DFT results

At the DFT-PBEsol level, PtGeSi (Imm2) shows a lowest q = 0 optical phonon frequency ν_opt (minus sign if imaginary) of -46.07 cm⁻¹.

According to DFT-r2SCAN, Zn2In3Ga4 intermetallic (P-1, No. 2) has a perceptual lightness L* of 92, a colour parameter a* of -1, a yellowness (b*) of -2 and a colour coordinate C* (CIELAB) of 2.

At the r2SCAN+U level, nickel rhodium oxide (NiRhO2) (R-3m, No. 166) shows a N(E_F) of 0.38 per eV per atom.

At the DFT-r2SCAN level, the (100) facet of Cu6Zn6Al intermetallic (Fmm2, No. 42) shows a work function of 4.67 eV.

According to DFT-r2SCAN, magnesium indium antimonide (Mg8In2Sb) (C2/m, No. 12) has a N(E_F) of 0.40 per eV per atom.

According to r2SCAN and r2SCAN+rVV10, barium titanium sulfide (BaTiS4) (C2/c, No. 15) has a largest ω_LO among the polar modes of 504 cm⁻¹.

At the DFT-r2SCAN level, CaPt2AlGe (P4/nmm) shows an ε′(633 nm) of -10 and an ε″(633 nm) of 12.

According to DFT-r2SCAN, PtAuSn4 (P4/mmm) has a width of the hyperbolic region of 0.00 eV and an average interband ε₂ between 800 and 2500 nm of 37.

According to r2SCAN+rVV10, K2TeS2 (Cmc21, No. 36) has a K_0 of 22 GPa.

According to DFT-r2SCAN, Ca2FeIr2 intermetallic (Immm, No. 71) has a ΔE_f of -0.36 eV atom⁻¹.

At the DFT-r2SCAN level, CuZn8 intermetallic (I4/mmm, No. 139) (remark: elastically unstable) shows a density of 7.86 g cm⁻³.

According to DFT-r2SCAN, Cd5SSe2Te2 (R3m, No. 160) (remark: without LO-TO splitting) has a maximum zone-center phonon frequency (no LO-TO splitting) of 272 cm⁻¹.

According to DFT-HSE06, a-La-Si-Y-O (cation ratio La:Si:Y = 60:35:5) (remark: a learned potential made the glass) has a computed band gap including tail states of 5.436 eV.

At the dielectric-dependent PBE0 level, an Al0.9Si0.1O1.55/monolayer WS2 stack (remark: a learned potential made the glass; this method failed its lab check) shows a computed band-gap energy of the gate insulator of 7.502 eV.

At the DFT-r2SCAN level, lithium lanthanum uranium selenide (Li3LaU2Se6) (C2/m, No. 12) shows an occupation n_5d per La atom of 1.8, an occupation n_4f per La atom of 0.2, an occupied La 4f band centre relative to the VBM of -2.66 eV, an occupation n_6d per U atom of 2.0, an occupation n_5f per U atom of 3.1 and an occupied U 5f band centre relative to the VBM of -0.48 eV.

At the DFT-HSE06 level, BaSi2 (P6/mmm) (-3% biaxial strain in the (11-20) plane) shows a lowest q = 0 optical phonon frequency ν_opt (minus sign if imaginary) of -70.98 cm⁻¹.

At the DFT-r2SCAN level, Re2Th2Si2C (C2/m, No. 12) shows a C46 of -1.6 GPa.

At the DFT-r2SCAN level, ThFeCo4Si3 (P63/m) shows a density of 8.44 g cm⁻³, an energy relative to competing phases of 164 meV atom⁻¹, a cohesive energy of 5.27 eV atom⁻¹ and a total density of states (TDOS) at E_F of 0.48 per eV per atom.

At the r2SCAN+rVV10 level, ordered Cs0.4Li0.6I (C2/m, No. 12) shows a m_e* of 0.45 m₀.

At the r2SCAN shifted to the HSE06 gap + spin-orbit coupling level, CaScNpO6 (P-31c) shows a n(E ⊥ c) at 589 nm of 2.21 and a n (E ∥ c, λ = 589 nm) of 2.01.

At the r2SCAN+rVV10 level, Rb3Cs2Br3F2 (I4/mmm, No. 139) shows an occupation n_2p per F atom of 5.9 and an occupied F 2p band centre relative to the VBM of -1.22 eV.

At the DFT-r2SCAN level, CaLa14Y (P4/mmm) shows an atomic volume of 37.7 Å³/atom.

At the r2SCAN+rVV10 level, Sr5Ba2Sb3O2 (I4/mmm, No. 139) shows a logarithmic volume derivative of the magnetic moment of 11.3 and a hydrostatic bulk modulus of 41.8 GPa.

According to DFT-r2SCAN, the (131) facet of titanium vanadium carbide (Ti5VC6) (C2/m, No. 12) has a work function of 4.29 eV.